First-principles data

When cubic In7Sn (Fm-3m) is calculated with r2SCAN, the Bader partial charge averaged over In sites is 0.02 e and the Bader partial charge averaged over Sn sites is -0.16 e. We ran r2SCAN on monoclinic InHf3N5 (P2_1/m) and found that its ΔH_f is -1.43 eV per atom. We ran LDA on O1-nickel(IV) oxide (+2.25% [11-20]/[1-100] shear strain) (remark: doubtful) and found that its orientationally averaged effective hole mass (harmonic average) is 2.801 m0. We ran r2SCAN+rVV10 on LaTeS (P4/nmm) and found that its stiffness coefficient c11 is 105 GPa, its stiffness coefficient c12 is 60.2 GPa, its stiffness coefficient c13 is 36.9 GPa, its stiffness coefficient c33 is 135 GPa, its stiffness coefficient c44 is 33.0 GPa and its stiffness coefficient c66 is 32.4 GPa. We ran PBEsol on tetragonal CsMg4Sb3 (P4/mmm) (remark: doubtful) and found that its total (electronic + ionic) dielectric constant is 15.0. When trigonal Hf3SSeTe4 (P3m1) is calculated with LDA, the density of states N(E) averaged over approximately E_F ± 0.2 eV is 0.214 states/eV per atom. We ran r2SCAN on monoclinic Ag3P11 (Cm) (temp. 300 K) and found that its a-axis lattice thermal conductivity of a single 100 nm grain is 1.4 W/m-K, its κ_L ∥ b (within one 100 nm grain) is 1.1 W/m-K and its single-grain lattice thermal conductivity κ_l (c axis, 100 nm grain) is 0.92 W/m-K. We ran r2SCAN shifted to the HSE06 gap on monoclinic NaPt(SO4)2 (C2/m) and found that its long-wavelength limit of the optical refractive index n_∞ is 1.81, its electronic part of the relative permittivity (ε_el) is 3.28, its optical constant n at 589 nm is 1.87, its zero-frequency electronic birefringence Δn(0) is 0.059, its birefringence at 589 nm is 0.066 and its Abbe coefficient is 12. We ran r2SCAN on rhombohedral Ta2Ni3Si (R-3m) and found that its 450 nm reflectance is 52 %, its 550 nm reflectance is 52 %, its 633 nm reflectance is 55 % and its 650 nm reflectance is 57 %. When hexagonal delafossite copper scandium oxide is calculated with r2SCAN, the Cu RMS displacement per axis at 298 K is 0.119 Å, the Sc RMS displacement per axis at 298 K is 0.075 Å and the O RMS displacement per axis at 298 K is 0.077 Å. We ran r2SCAN on the (101) surface of Zr2FePdBi2 (I-42d) (ending in half a plane of Pd over ZrBi) and found that its avg. surface energy γ_s is 1.43 J m-2 and its mean tensile surface stress τ (in-plane average) is 1.0 N/m. We ran r2SCAN on BaCa2F8 (C2/m) and found that its 5p orbital population per Ba atom (occupied states) is 6.0, its occupied Ba 5p band centre relative to the VBM is -8.58 eV, its 2p orbital population per F atom (occupied states) is 5.6 and its occupied F 2p band centre relative to the VBM is -1.37 eV. We ran r2SCAN on tetragonal CaLaYZn (I4/mmm) (remark: without LO-TO splitting) and found that its maximum zone-center phonon frequency (no LO-TO splitting) is 173 cm^-1. We ran r2SCAN on tetragonal Ba5GeSi2 (I4/mcm) and found that its average Bader volume of Ba is 33.7 Å³, its average Bader volume of Ge is 55.6 Å³ and its average Bader volume of Si is 38.8 Å³. We ran r2SCAN on WMo2 (P-1) (+1.5% biaxial strain in the (010) plane) and found that its frequency of the lowest Γ-point optical mode (negative values denote imaginary frequencies) is 119.8 cm^-1. When tetragonal Mo5As4 (I4/m) is calculated with r2SCAN, the bulk elastic modulus is 162 GPa. When monoclinic CsRb3Ag2As2 (Pm) is calculated with r2SCAN+rVV10, the stiffness coefficient c11 is 33.9 GPa, the stiffness coefficient c12 is 11.8 GPa, the stiffness coefficient c13 is 21.8 GPa, the stiffness coefficient c22 is 33.7 GPa, the stiffness coefficient c23 is 16.4 GPa and the stiffness coefficient c33 is 30.0 GPa. When cubic Laves phase YIr2 is calculated with r2SCAN, the electrical resistivity at 300 K is 73.0 uOhm cm. When YRh2Au (P4/mmm) is calculated with r2SCAN, the spontaneous magnetization is 0.14 T and the electron spin polarisation at ε_F is -34 %. When SrMn7O12 (Im-3) is calculated with r2SCAN+U, the stiffness coefficient c11 is 301 GPa, the stiffness coefficient c12 is 144 GPa and the stiffness coefficient c44 is 84.3 GPa. When hexagonal MgTi5 (P-6m2) (at 5 gigapascals) is calculated with HSE06, the average volume per atom is 17.1 Å³ per atom. We ran MEAM (force field) on the (0001) surface of CoAl3 (P63/mmc) (15.0 Å film) and found that its surface energy is 1.35 J m-2. When CuZnPtO4 (Imma) is calculated with r2SCAN, the ΔE to next VB (same spin) is 0.06 eV. When tetragonal ZrPt2Cu (I4/mmm) is calculated with RPA@r2SCAN, the ΔH_f is -0.87 eV per atom.